First-principles data

Li2BeSiO4 (Pmn2_1) | r2SCAN meta-GGA | mass density: 2.74 g/cm³ | formation energy with respect to competing phases: 37 meV atom⁻¹ | cohesive energy: 5.67 eV atom⁻¹ [observed: Li2BeSiO4 (liberite, Pc): density = 2.69 g/cm³ (measured specific gravity)]
Li4PrZnSb3 (R3m) | r2SCAN+rVV10 | mass density: 4.90 g/cm³ | formation energy with respect to competing phases: 31 meV atom⁻¹
ScAg2 (I4/mmm) | r2SCAN meta-GGA | mass density: 7.78 g/cm³ | formation energy with respect to competing phases: -70 meV atom⁻¹ | cohesive energy: 3.55 eV atom⁻¹ | density of states at the Fermi level: 0.37 per eV per atom
SrCaF4 (P2_1/m) | r2SCAN meta-GGA | mass density: 4.17 g/cm³ | formation energy with respect to competing phases: 42 meV atom⁻¹ | cohesive energy: 5.43 eV atom⁻¹
MnTcOBr4 (P2/m) | r2SCAN+U+rVV10 | mass density: 4.81 g/cm³ | formation energy with respect to competing phases: 64 meV atom⁻¹ | density of states at the Fermi level: 0.18 per eV per atom
TbOsGa3 (Pm-3m) | DFT (PBE) | mass density: 10.38 g/cm³ | formation energy with respect to competing phases: -5 meV atom⁻¹ | density of states at the Fermi level: 0.42 per eV per atom
KNiH3 (Pm-3m) | r2SCAN meta-GGA | mass density: 3.43 g/cm³ | formation energy with respect to competing phases: 145 meV atom⁻¹ | cohesive energy: 2.61 eV atom⁻¹
Pb2SiSe4 (P2/c) | r2SCAN meta-GGA | mass density: 5.54 g/cm³ | formation energy with respect to competing phases: 72 meV atom⁻¹ | cohesive energy: 3.48 eV atom⁻¹
Tm6AuBi2 (P-62m) | r2SCAN meta-GGA | mass density: 11.04 g/cm³ | formation energy with respect to competing phases: 21 meV atom⁻¹ | density of states at the Fermi level: 0.77 per eV per atom
BaLuInO4 (Pnma) | r2SCAN meta-GGA | mass density: 8.04 g/cm³ | formation energy with respect to competing phases: 6 meV atom⁻¹ | cohesive energy: 5.74 eV atom⁻¹
Sc2MgOs (P4/mmm) | r2SCAN meta-GGA | mass density: 6.22 g/cm³ | formation energy with respect to competing phases: -18 meV atom⁻¹ | cohesive energy: 4.84 eV atom⁻¹ | density of states at the Fermi level: 0.35 per eV per atom
LiNbSiAs (P4/nmm) | r2SCAN meta-GGA | mass density: 5.49 g/cm³ | formation energy with respect to competing phases: 75 meV atom⁻¹ | cohesive energy: 4.52 eV atom⁻¹ | density of states at the Fermi level: 0.42 per eV per atom
BaLa2O4 (P6_3/mmc) | r2SCAN meta-GGA | mass density: 6.39 g/cm³ | formation energy with respect to competing phases: 28 meV atom⁻¹ | cohesive energy: 6.44 eV atom⁻¹
HfBe2 (P6/mmm), ISPIN = 1 | r2SCAN meta-GGA | mass density: 8.33 g/cm³ | cohesive energy: 4.85 eV atom⁻¹ | density of states at the Fermi level: 0.49 per eV per atom [observed: HfBe2 (P6/mmm): density = 8.322 g/cm³ (X-ray density)]
pyrargyrite (Ag3SbS3) | DFT (PBE) | mass density: 5.41 g/cm³ | formation energy with respect to competing phases: 2 meV atom⁻¹ | cohesive energy: 2.92 eV atom⁻¹ [observed: density = 5.83 g/cm³ (pyrargyrite, single crystal)]
Rh3SnH (Pm-3m) | r2SCAN meta-GGA | mass density: 11.39 g/cm³ | formation energy with respect to competing phases: -57 meV atom⁻¹ | cohesive energy: 4.69 eV atom⁻¹ | density of states at the Fermi level: 0.51 per eV per atom
Tl2Se3Cl2 (C2) | r2SCAN+rVV10 | mass density: 5.81 g/cm³ | formation energy with respect to competing phases: 37 meV atom⁻¹ | cohesive energy: 2.86 eV atom⁻¹
Ti2WO7 (P2_1/m) | r2SCAN+rVV10 | mass density: 5.57 g/cm³ | formation energy with respect to competing phases: 50 meV atom⁻¹ | cohesive energy: 6.73 eV atom⁻¹
RbRhSn3 (P6_3/mmc) | r2SCAN+rVV10 | mass density: 7.11 g/cm³ | formation energy with respect to competing phases: 166 meV atom⁻¹ | cohesive energy: 3.66 eV atom⁻¹ | density of states at the Fermi level: 0.27 per eV per atom
MgPt2Ga (P4/mmm) | r2SCAN meta-GGA | mass density: 13.28 g/cm³ | cohesive energy: 4.75 eV atom⁻¹ | density of states at the Fermi level: 0.242 per eV per atom
OsIrZn2 (P6_3/mmc) | r2SCAN meta-GGA | mass density: 15.34 g/cm³ | cohesive energy: 4.53 eV atom⁻¹ | density of states at the Fermi level: 0.44 per eV per atom
FrHBr2 (C2/m) | DFT (PBEsol) | mass density: 4.87 g/cm³
Tl2PdAs2Se6 (P-3) | r2SCAN+rVV10 | mass density: 6.60 g/cm³ | formation energy with respect to competing phases: 19 meV atom⁻¹ | cohesive energy: 3.14 eV atom⁻¹
Li2In5 (P4/mmm) | r2SCAN meta-GGA | mass density: 6.06 g/cm³ | cohesive energy: 2.35 eV atom⁻¹ | density of states at the Fermi level: 0.328 per eV per atom
Bi2(CO3)2(SO4) (P-42_1m) | r2SCAN meta-GGA | mass density: 4.57 g/cm³ | formation energy with respect to competing phases: 30 meV atom⁻¹ | cohesive energy: 4.83 eV atom⁻¹
half-Heusler LiMgAs | r2SCAN+rVV10 | mass density: 3.03 g/cm³ | formation energy with respect to competing phases: -90 meV atom⁻¹ | cohesive energy: 3.05 eV atom⁻¹
Fe6RhP (I4/mmm) | r2SCAN meta-GGA | mass density: 7.90 g/cm³ | formation energy with respect to competing phases: 145 meV atom⁻¹ | cohesive energy: 4.68 eV atom⁻¹ | density of states at the Fermi level: 0.48 per eV per atom
GdZnI5 (C2/c) | r2SCAN meta-GGA | mass density: 4.51 g/cm³ | formation energy with respect to competing phases: 57 meV atom⁻¹ | cohesive energy: 2.86 eV atom⁻¹
CaHg2Al2 (I4/mmm) | r2SCAN meta-GGA | mass density: 7.45 g/cm³ | cohesive energy: 2.36 eV atom⁻¹ | density of states at the Fermi level: 0.34 per eV per atom
CsNbF6 (R-3) | r2SCAN+rVV10 | mass density: 4.12 g/cm³ | formation energy with respect to competing phases: -39 meV atom⁻¹ | cohesive energy: 5.06 eV atom⁻¹
NiCrO3 (R3c) | r2SCAN+rVV10 | mass density: 5.70 g/cm³ | formation energy with respect to competing phases: 11 meV atom⁻¹ | cohesive energy: 5.26 eV atom⁻¹ | density of states at the Fermi level: 0.19 per eV per atom
La2Ni2I (P-6m2) | r2SCAN meta-GGA | mass density: 6.64 g/cm³ | cohesive energy: 4.46 eV atom⁻¹ | density of states at the Fermi level: 0.89 per eV per atom